AlGaInSb3 (Cm, #8), -1.5% uniaxial strain along [001]; GW (G0W0@r²SCAN) (remark: doubtful: the k-mesh, or the interpolation on it, may be too coarse); computed E_gap: 1.14 eV
MnCo2Ga3 (P4/mmm); PBEsol; lowest optical-branch frequency at the BZ center (negative for an imaginary mode): 116.2 cm⁻¹
MgW4O12 (P1); r²SCAN+U; saturation magnetisation μ_0M_s: 0.030 T; degree of spin polarisation at the Fermi energy: 21 %
ordered BaAu2Al0.5Ga0.5Ge (C222, #21); HSE06; volume per atom: 23.2 A^3/atom
Ba3Pd8Pt (R-3m, #166); r2SCAN; mean interband ε″ (800–2500 nm): 27
tetragonal TiAl3 (112) contact on cubic Sr3BiN (100); r²SCAN+rVV10 with HSE06 band edges (remark: this method failed a lab check: a barrier's change between two metals on one substrate); electron Schottky barrier: 0.28 eV
MoMnFeAl (F-43m); r2SCAN; compression modulus: 250 GPa
O5S2Y2Zr2 (I4/mmm, #139); r²SCAN shifted to the HSE06 gap; long-wavelength refractive index: 2.19; ε∞: 4.77; real refractive index (589 nm): 2.25; birefringence Δn at long wavelengths: 0.005; birefringence Δn at 589 nm: 0.001; νd: 24
CoLa6NiSn2 (I4/mmm, #139); r2SCAN; magnitude of the Ni quadrupole coupling constant: 44.0 MHz; max. NQR freq. (Ni): 22.0 MHz; principal EFG component Vzz at the Sn site: 1.23 ×10²¹ V/m²; Sn-site field-gradient asymmetry parameter: 0.00
PuRh3(111) slab (Pm-3m, #221), 9.1 Å film; r2SCAN; work function φ: 3.88 eV
YPd2In7 (I4/mmm); r2SCAN; imaginary dielectric function ε2 (interband only) at 0.5 eV: 65; imaginary dielectric function ε2 (interband only) at 0.75 eV: 40; imaginary dielectric function ε2 (interband only) at 1 eV: 39; imaginary dielectric function ε2 (interband only) at 1.25 eV: 33; imaginary dielectric function ε2 (interband only) at 1.5 eV: 35; imaginary dielectric function ε2 (interband only) at 2 eV: 25
C2CoLa (Amm2, #38); r2SCAN; elastic constant C44: 125 GPa; elastic constant C55: 67.1 GPa; elastic constant C66: 66.9 GPa